DFT results

crystal  space group  functional  result
AuCu3Sn4  C2/m  DFT (PBE)  unit-cell volume (16 atoms) 335.0 Å³
Pt  -  rev-vdW-DF2  unit-cell volume 61.85 Å³; number of atoms in the cell 4
TaGeSb  No. 129  r2SCAN meta-GGA  unit cell volume 114.4 Å³; number of atoms in the cell 6
Ga4AlP5  No. 119  r2SCAN meta-GGA  unit cell volume (20 atoms) 405.6 Å³
IrPd2NiGe2  P-4m2  PET-OMat-S (machine-learned potential)  cell volume (6 atoms) 89.52 Å³
RuNiAl2  P4/mmm  HSE06 hybrid DFT  volume of the conventional unit cell (Z = 1) 50.16 Å³
Na2SnMoO6  No. 148  DFT (PBEsol)  unit cell volume (hexagonal axes) 351.4 Å³; number of formula units Z 3; volume per atom 11.71 Å³
CoSb6Te2  P-62m  DFT-LDA  unit cell volume 226.8 Å³; number of formula units Z 1
Ba2NH  No. 166  r2SCAN meta-GGA  volume of the conventional unit cell (hexagonal axes, 24 atoms) 564.5 Å³; volume per atom 23.52 Å³
C20H18N4  No. 2  r²SCAN+rVV10  cell volume 387.7 Å³; number of formula units Z 1
C11b TaNi2  -  MACE-MPA-0 (machine-learned potential)  volume of the unit cell (Z = 2) 80.31 Å³
Ba2SrMnS6  Fm-3m  DFT (PBEsol)  cell volume V (40 atoms) 996.6 Å³
BaRhZn2In  P4/mmm  r2SCAN meta-GGA  unit cell volume 123.4 Å³; number of formula units Z 1; volume per atom 24.68 Å³
CsAlTe2  No. 5  SOGGA  unit cell volume (16 atoms) 718.0 Å³; volume per atom 44.88 Å³
cubic Laves phase LaAl2  No. 227  revPBE  cell volume 550.6 Å³; number of atoms in the cell 24
monoclinic Fe3Se4  No. 12  r²SCAN+rVV10  volume of the conventional unit cell (14 atoms) 264.3 Å³